MACE-MPA-0 (machine-learned potential) run on LaSeBr in Pnma finished: V/N = 27.9 Å3/atom
r2SCAN run on monoclinic gallium(III) oxide, C_O–Zn_Ga pair finished: binding energy Eb (C_O^{+4} + Zn_Ga^{-1} → (C_O–Zn_Ga)^{+3}, positive means attraction) = 2.35 eV, binding energy Eb (C_O^{+1} + Zn_Ga^{-1} → (C_O–Zn_Ga)^{0}, positive means attraction) = 0.80 eV, binding energy Eb (C_O^{0} + Zn_Ga^{-1} → (C_O–Zn_Ga)^{-1}, positive means attraction) = -0.32 eV, binding energy Eb (C_O^{-1} + Zn_Ga^{-1} → (C_O–Zn_Ga)^{-2}, positive means attraction) = -0.76 eV
r²SCAN+rVV10 run on Sr2GeCl6 in P2_1/c finished: V/N = 26.0 Å3/atom
HSE06 + spin-orbit coupling run on Y2CdGe2 in P4/mbm finished: S (undoped, τ ∝ 1/DOS, 300 K) = -1 μV K⁻¹, S (undoped, τ ∝ 1/DOS, 600 K) = 0 μV K⁻¹, S (undoped, τ ∝ 1/DOS, 900 K) = 2 μV K⁻¹
r²SCAN+rVV10 with HSE06 band edges run on WSeS on Mo0.75W0.25Te2 (remark: this method failed a lab check: barrier for holes) finished: barrier height for holes going from the bottom layer to the top layer = 0.847 eV
r²SCAN+rVV10 run on film of tetragonal YSi2(103) on orthorhombic V2MoO8(100) finished: shortest distance across the interface = 1.64 Å, dipole potential step across the interface = -2.01 eV
r2SCAN run on La3RhPdPtSn3 in P-6 finished: wavelength at the reflectance minimum = 390 nm, reflectance at the dip minimum = 43 %
rVV10 run on CoCNO2H5Cl2 in C2/c, neutral v_H (site 2 of 3), 48-atom supercell (remark: doubtful: the cell isn't fully relaxed) finished: total spin magnetic moment of the cell = 12.94 Bohr magnetons, highest spin magnetic moment among all atomic sites = 2.576 Bohr magnetons
r2SCAN run on Ba2Mg3ZnSn4 in P-4m2 finished: calculated VBM–CBM gap = 0.00 eV
r2SCAN run on Sc3ZrCu4 in P4/mmm finished: absorption cross section per unit volume of a small sphere in water from 400 to 700 nm = 25 μm²/μm³, absorption cross section per unit volume of a small sphere in water from 700 to 1350 nm = 8.0 μm²/μm³
SevenNet-0 (machine-learned potential) run on Zn2Ga3InO8 in R-3m finished: V/N = 11.4 Å3/atom
r2SCAN run on Al3RhS6 in R-3 finished: V/N = 17.5 Å3/atom